Computed values

orthorhombic Na5VO5 (No. 57) by r2SCAN -> energy separation between the two highest valence bands 0.00 eV
orthorhombic KCa2ReN4 (No. 31) by r2SCAN -> energy separation between the two highest valence bands 0.00 eV
triclinic C18H24Cl2N4O2 (No. 2) by r2SCAN+rVV10 -> energy separation between the two highest valence bands 0.05 eV
BaZn3V2O8(OH)2 (R-3m) by r2SCAN -> energy separation between the two highest valence bands 0.00 eV
monoclinic C12H18ClNO2 (No. 4) by r2SCAN+rVV10 -> energy separation between the two highest valence bands 0.00 eV
monoclinic C4H4FN3O (No. 14) by r2SCAN+rVV10 -> energy separation between the two highest valence bands 0.00 eV
Sb2O2(Se2O5)(SeO3)2 (Pc) by r2SCAN -> energy separation between the two highest valence bands 0.22 eV
monoclinic SrSnSe2 (No. 8) by r2SCAN+rVV10 -> energy separation between the two highest valence bands 2.13 eV
Li2PaSbO6 (R-3) by r2SCAN -> energy separation between the two highest valence bands 0.44 eV
trigonal Ti(HPO3)2 (No. 147) by r2SCAN+U+rVV10 -> energy separation between the two highest valence bands 0.17 eV
tetragonal AgInGeS4 (No. 82) by r2SCAN+rVV10 -> energy separation between the two highest valence bands 0.00 eV
TlV3O8 (P21/m) by r2SCAN -> energy separation between the two highest valence bands 0.16 eV
monoclinic C16H12ClNO2S (No. 9) by r2SCAN+rVV10 -> energy separation between the two highest valence bands 0.00 eV
monoclinic Li2Cd3Br8 (No. 12) by r2SCAN+rVV10 -> energy separation between the two highest valence bands 0.00 eV
triclinic C14H17N3O3 (No. 2) by r2SCAN+rVV10 -> energy separation between the two highest valence bands 0.20 eV
BaAc2H8 (Immm) by r2SCAN -> energy separation between the two highest valence bands 0.81 eV